Task: estimate the r2SCAN result for Mg2Ir2Ge3 (C2/m).
Answer: Ir-5d N(E_F) per eV per Ir atom 0.26, Ge-4s N(E_F) per eV per Ge atom 0.040 and Ge-4p N(E_F) per eV per Ge atom 0.23

Task: estimate the r2SCAN+rVV10 result for VSeS (R-3m).
Answer: V-3d N(E_F) per eV per V atom 0.76, Se-4p N(E_F) per eV per Se atom 0.12 and S-3p N(E_F) per eV per S atom 0.073

Q: What does r2SCAN give for Ca2Zn2Ga (C2/m)?
A: The Ca-3d N(E_F) per eV per Ca atom is 0.56, the Zn-3d N(E_F) per eV per Zn atom is 0.010, the Ga-4s N(E_F) per eV per Ga atom is 0.024 and the Ga-4p N(E_F) per eV per Ga atom is 0.70.

Q: What does r2SCAN give for Ca5CuAg4 (P4/mmm)?
A: The Ca-3d N(E_F) per eV per Ca atom is 0.86, the Cu-3d N(E_F) per eV per Cu atom is 0.060 and the Ag-4d N(E_F) per eV per Ag atom is 0.031.

Task: estimate the r2SCAN result for SrGaGe (P63/mmc).
Answer: Sr-4d N(E_F) per eV per Sr atom 0.44, Ga-4s N(E_F) per eV per Ga atom 0.032, Ga-4p N(E_F) per eV per Ga atom 0.25, Ge-4s N(E_F) per eV per Ge atom 0.009 and Ge-4p N(E_F) per eV per Ge atom 0.20

Q: What does r2SCAN give for TiMnFe (Imma)?
A: The Ti-3d N(E_F) per eV per Ti atom is 0.38, the Mn-3d N(E_F) per eV per Mn atom is 0.65 and the Fe-3d N(E_F) per eV per Fe atom is 0.51.

Task: estimate the r2SCAN result for BaMg4Si2 (Cmmm).
Answer: Ba-5d N(E_F) per eV per Ba atom 0.41 and Si-3p N(E_F) per eV per Si atom 0.26

Q: What does r2SCAN give for Ca5Au4Ga (P4/mmm)?
A: The Ca-3d N(E_F) per eV per Ca atom is 0.54, the Au-5d N(E_F) per eV per Au atom is 0.046, the Ga-4s N(E_F) per eV per Ga atom is 0.037 and the Ga-4p N(E_F) per eV per Ga atom is 0.62.

Q: What does r2SCAN give for NiPd2B (Pmma)?
A: The Ni-3d N(E_F) per eV per Ni atom is 0.55, the Pd-4d N(E_F) per eV per Pd atom is 0.37 and the B-2p N(E_F) per eV per B atom is 0.19.

Q: What does r2SCAN give for MnPd4Te (C2/m)?
A: The Mn-3d N(E_F) per eV per Mn atom is 0.20, the Pd-4d N(E_F) per eV per Pd atom is 0.24, the Te-5s N(E_F) per eV per Te atom is 0.071 and the Te-5p N(E_F) per eV per Te atom is 0.43.

Q: What does r2SCAN give for Nb4GeC2N (P-6m2)?
A: The Nb-4d N(E_F) per eV per Nb atom is 0.60, the Ge-4s N(E_F) per eV per Ge atom is 0.022, the Ge-4p N(E_F) per eV per Ge atom is 0.39, the C-2p N(E_F) per eV per C atom is 0.11 and the N-2p N(E_F) per eV per N atom is 0.13.

Q: What does r2SCAN give for Rh3Bi2Se2 (C2/m)?
A: The Rh-4d N(E_F) per eV per Rh atom is 0.58, the Bi-6s N(E_F) per eV per Bi atom is 0.018, the Bi-6p N(E_F) per eV per Bi atom is 0.25 and the Se-4p N(E_F) per eV per Se atom is 0.25.

Task: estimate the r2SCAN result for Zr2V3Si4 (P2_1/c).
Answer: Zr-4d N(E_F) per eV per Zr atom 0.40, V-3d N(E_F) per eV per V atom 0.98 and Si-3p N(E_F) per eV per Si atom 0.070

Q: What does r2SCAN give for La2CuAu (Amm2)?
A: The La-5d N(E_F) per eV per La atom is 0.87, the La-4f N(E_F) per eV per La atom is 0.092, the Cu-3d N(E_F) per eV per Cu atom is 0.060 and the Au-5d N(E_F) per eV per Au atom is 0.045.

Task: estimate the r2SCAN result for LaIr2GaSi (I4mm).
Answer: La-5d N(E_F) per eV per La atom 0.77, La-4f N(E_F) per eV per La atom 0.081, Ir-5d N(E_F) per eV per Ir atom 0.29, Ga-4s N(E_F) per eV per Ga atom 0.031, Ga-4p N(E_F) per eV per Ga atom 0.29 and Si-3p N(E_F) per eV per Si atom 0.22

Q: What does r2SCAN give for Ba2Mg3GaSn4 (P-4m2)?
A: The Ba-5d N(E_F) per eV per Ba atom is 0.14, the Ga-4s N(E_F) per eV per Ga atom is 0.20, the Ga-4p N(E_F) per eV per Ga atom is 0.16, the Sn-5s N(E_F) per eV per Sn atom is 0.055 and the Sn-5p N(E_F) per eV per Sn atom is 0.34.